Hf2Tb3B10 (P6/mmm, no. 191)
functional: PBE
remark: 4f moments left out
net magnetic moment: 0.00 μB/formula unit

NpSi2 (C2/c)
functional: WC
total magnetization per formula unit: 0.00 μB